Calculated properties

## Mg2CdO3 [P-3m1], at 2 GPa
r2SCAN results
volume strain ε$_V$: -1.209 %

## rhombohedral Ni$_2$AuSn$_4$ [R$\bar{3}$m], at p = 16 GPa
r2SCAN results
volume strain ε$_V$: -10.99 %

## tetragonal Mn$_2$Cu$_9$Sb [P4/mmm], at p = 4.5 GPa
PBEsol results
volume strain ε$_V$: -3.018 %

## LaYO2 [R-3m], at 3 GPa
r2SCAN results
volume strain ε$_V$: -2.865 %

## Al2BP3 [P3m1], at 3 GPa
r2SCAN results
volume strain ε$_V$: -2.785 %

## In3Al2N4Sb [R3m], at 3 GPa
r2SCAN results
volume strain ε$_V$: -2.568 %

## tetragonal Ba$_2$Pb$_4$HfO$_8$ [I4/mmm], at p = 6 GPa
HSE06 results
volume strain ε$_V$: -5.660 %

## rhombohedral COSe [R3m], at p = 1 GPa
HSE06+D3 results
volume strain ε$_V$: -14.13 %

## rhombohedral ZrS$_2$ [R$\bar{3}$m], at p = 1.5 GPa
r2SCAN+D3(BJ) results
volume strain ε$_V$: -4.064 %

## rhombohedral ordered Hg$_{0.4}$Zn$_{0.6}$Se$_{0.8}$Te$_{0.2}$ [R3m], at p = 6 GPa
r2SCAN results
volume strain ε$_V$: -8.602 %

## Sn5Si2C [P3m1], at 4 GPa
r2SCAN results
volume strain ε$_V$: -5.817 %